Computed values

crystal, space group, functional, result
magnesium iron molybdenum oxide MgFeMo2O8, #12, r2SCAN+U, cell volume V (Z = 2) 320.9 Å³; volume per atom 13.37 Å³
scandium aluminum indium nitride Sc4AlInN6, #5, PBE, cell volume V (24 atoms) 270.6 Å³
B1 scandium(III) nitride, -, PBEsol, cell volume V (8 atoms) 89.03 Å³; volume per atom 11.13 Å³
lead tantalum vanadium oxide PbTa2V2O11, #166, PBEsol, cell volume V (hexagonal axes) 721.1 Å³; number of formula units Z 3; volume per atom 15.02 Å³
HgZnTe2, R3m, LDA, "cell volume V (hexagonal axes, 24 atoms) 709.1 Å³"
SbAs3S2Se4, #8, HSE06+D3(BJ), cell volume V 447.6 Å³; number of formula units Z 2
GaBNSb, #25, PBEsol, cell volume V 67.00 Å³; number of formula units Z 1; volume per atom 16.75 Å³
Ga3P2As, #44, PBE, cell volume V 261.3 Å³; number of formula units Z 2
manganese vanadium sulfide Mn2VS3, #71, r2SCAN+rVV10, cell volume V 198.8 Å³; number of formula units Z 2; volume per atom 16.57 Å³
Mg-Mn-Ir-Zn compound MgMn2Ir4Zn, #123, r²SCAN, cell volume V 110.7 Å³; number of formula units Z 1
Ir-Rh-Ni-Al compound IrRh2NiAl4, #25, SevenNet-l3i5 (machine-learned potential), cell volume V 107.4 Å³; number of atoms in the cell 8
Al3PSb2, I-4m2, RPBE, cell volume V (Z = 2) 329.4 Å³
Sc-Ag-Ga compound Sc3Ag2Ga4, #12, r²SCAN, cell volume V 328.0 Å³; number of atoms in the cell 18; volume per atom 18.22 Å³
rubidium lithium bismuth antimonide Rb4Li2BiSb, #38, LDA, cell volume V (Z = 2) 589.3 Å³; volume per atom 36.83 Å³
In3Sb, Pmm2, PBE, cell volume V 110.6 Å³; number of formula units Z 1
Sc-Au-Zn compound ScAuZn, #189, r²SCAN, cell volume V (9 atoms) 162.5 Å³